First-principles data

Within r²SCAN, Mg2Ni4Si3 (Cmce, #64) is found to have a conventional cell volume (36 atoms) of 460.4 Å³. Within r2SCAN+rVV10, MgAl2Te2Br2 (P3m1, #156) is found to have a unit cell volume (7 atoms) of 207.1 Å³. Within PBE+D3(BJ), ordered TiS1.5Te0.5 (P3m1, #156) is found to have a unit-cell volume (6 atoms) of 119.6 Å³. BiSe3 (P-31m, #162) was studied in r2SCAN+D4, where its cell volume V (Z = 2) equals 279.9 Å³. InGa3Te4 (I-42m) was studied in GGA-PBEsol, where its cell volume equals 437.8 Å³ and its number of formula units Z equals 2. Ta3CN (P3m1, #156) was studied in r²SCAN, where its unit cell volume equals 63.40 Å³ and its number of formula units Z equals 1. Within r²SCAN, Sc2PdGa (Fm-3m, #225) is found to have a conventional cell volume (Z = 4) of 294.6 Å³. KBaBi (F-43m, #216) was studied in SOGGA, where its unit cell volume (12 atoms) equals 560.4 Å³. Within r²SCAN, Mg3Cd3O2 (P-3m1) is found to have a unit-cell volume (8 atoms) of 121.4 Å³. Ag3Nb4O12 (Im-3, #204) was studied in r²SCAN, where its volume of the conventional unit cell equals 470.8 Å³, its number of formula units Z equals 2 and its volume per atom equals 12.39 Å³. B2 MgAg was studied in EAM (force field), where its conventional cell volume (2 atoms) equals 39.34 Å³. NaTcSiO6 (F-43m, #216) was studied in r²SCAN, where its volume of the conventional unit cell equals 376.9 Å³ and its number of formula units Z equals 4. La2PdIrIn4 (Amm2) was studied in GGA-PBEsol, where its unit cell volume equals 365.0 Å³ and its number of atoms in the cell equals 16. Ge5Si (I-4m2, #119) was studied in vdW-DF-cx, where its volume of the conventional unit cell (12 atoms) equals 278.2 Å³. NaNbO3 (Pbcm, #57) was studied in r²SCAN, where its volume of the unit cell equals 283.0 Å³, its number of atoms in the cell equals 20 and its volume per atom equals 14.15 Å³. Within r²SCAN, LaMgIrSn2 (P4/nmm, #129) is found to have a unit cell volume (10 atoms) of 243.6 Å³ and a volume per atom of 24.36 Å³.